Q: What does r2SCAN give for CaMgRhH$_5$ in P4$_2$mc?
A: The cell volume V (Z = 2) is 167.8 Å³.

Q: What does optB88-vdW give for ytterbium (Yb) in Fm$\bar{3}$m?
A: The volume of the unit cell (4 atoms) is 134.0 Å³ and the volume per atom is 33.49 Å³.

Task: estimate the PBEsol result for HgZnTe$_2$ in P3m1.
Answer: unit cell volume 125.1 Å³, number of formula units Z 1 and volume per atom 31.28 Å³

Q: What does PBEsol give for YFeNi$_4$ in P$\bar{6}$m2?
A: The unit-cell volume is 79.55 Å³ and the number of atoms in the cell is 6.

Q: What does r2SCAN+rVV10 give for Cd$_2$SnGeN$_4$ in Pc?
A: The unit cell volume is 227.7 Å³ and the number of formula units Z is 2.

Task: estimate the HISS result for AlLaNi$_2$As$_2$ in P$\bar{3}$m1.
Answer: conventional cell volume (6 atoms) 98.78 Å³ and volume per atom 16.46 Å³

Task: estimate the PET-OMAD-S+D3(BJ) (machine-learned potential) result for KMgLaMoO6 in F-43m.
Answer: unit cell volume (Z = 4) 482.5 Å³

Q: What does r2SCAN give for Ba$_3$SrGa$_3$Al$_3$O$_{12}$Te in R3?
A: The unit cell volume (hexagonal axes, 69 atoms) is 1355 Å³.

Task: estimate the r2SCAN result for Ba$_2$HgSn in P4/mmm.
Answer: unit-cell volume 150.5 Å³, number of formula units Z 1 and volume per atom 37.64 Å³

Q: What does r2SCAN give for ScAg$_4$In in P6/mmm?
A: The conventional cell volume is 115.4 Å³ and the number of atoms in the cell is 6.

Q: What does r2SCAN give for SrTi(PO$_4$)$_2$ in C2/m?
A: The conventional cell volume is 310.6 Å³, the number of atoms in the cell is 24 and the volume per atom is 12.94 Å³.

Q: What does r2SCAN give for LaB$_3$C$_3$ in Pmma?
A: The conventional cell volume (14 atoms) is 165.5 Å³.

Q: What does PET-OMAD-S (machine-learned potential) give for CsPbTlCl6 in P312?
A: The volume of the conventional unit cell (9 atoms) is 331.5 Å³.

Task: estimate the r2SCAN result for InZnSiN$_3$ in Cc.
Answer: unit-cell volume 284.3 Å³, number of atoms in the cell 24 and volume per atom 11.85 Å³

Q: What does PBE give for Sc$_4$Ir$_2$Ga$_3$ in P$\bar{3}$m1?
A: The volume of the unit cell (Z = 1) is 167.0 Å³.

Q: What does PBEsol+D3(BJ) give for alpha-SnO in P4/nmm?
A: The volume of the unit cell (4 atoms) is 64.79 Å³.

Q: What does PBE give for moissanite-6H (silicon carbide)?
A: The cell volume (12 atoms) is 125.8 Å³.

Task: estimate the PET-MAD-S 1.6 (machine-learned potential) result for GaVC2 in P6_3mc.
Answer: volume of the conventional unit cell 96.29 Å³ and number of atoms in the cell 8

Task: estimate the r2SCAN+rVV10 result for ilmenite-type calcium stannate.
Answer: unit cell volume (hexagonal axes, Z = 6) 397.5 Å³

Q: What does MS-B86bl give for TiCuZnGa in Pmmm?
A: The unit cell volume (4 atoms) is 57.20 Å³.

Q: What does PBE give for MgY$_2$SnS$_6$ in P$\bar{6}$m2?
A: The cell volume V (10 atoms) is 246.2 Å³.

Task: estimate the PBE result for In$_2$GaAlSb$_4$ in P3m1.
Answer: unit cell volume 266.0 Å³ and number of atoms in the cell 8

Task: estimate the PBEsol result for In2AlP2Sb in I-4m2.
Answer: unit cell volume (Z = 2) 314.6 Å³

Task: estimate the PBEsol result for iron monophosphide (FeP) in Cmcm.
Answer: conventional cell volume (Z = 4) 85.86 Å³

Q: What does r2SCAN+U+rVV10 give for CsTl$_2$WCl$_8$ in P2/m?
A: The unit cell volume (12 atoms) is 369.1 Å³ and the volume per atom is 30.76 Å³.

Task: estimate the PET-OMAD-S+D3(BJ) (machine-learned potential) result for titanium orthosilicate (TiSiO$_4$) in Cmmm.
Answer: unit cell volume (12 atoms) 107.5 Å³ and volume per atom 8.958 Å³

Q: What does r2SCAN give for YZnGa$_2$ in Cmcm?
A: The unit cell volume is 304.0 Å³ and the number of formula units Z is 4.

Q: What does HSE06 give for Ca$_2$Pd$_2$TeSeO$_{12}$ in C2?
A: The unit cell volume is 448.0 Å³ and the number of atoms in the cell is 36.

Q: What does r2SCAN give for RuRh2Al4 in Cmmm?
A: The cell volume V is 205.3 Å³ and the number of atoms in the cell is 14.

Q: What does PBEsol give for full-Heusler LiRhGa$_2$?
A: The volume of the conventional unit cell (16 atoms) is 215.0 Å³.

Task: estimate the r2SCAN result for MgCdZnSe3 in P3m1.
Answer: conventional cell volume 155.0 Å³ and number of atoms in the cell 6

Task: estimate the r2SCAN result for Ca2Pt2Ge in Immm.
Answer: volume of the conventional unit cell 210.2 Å³ and number of formula units Z 2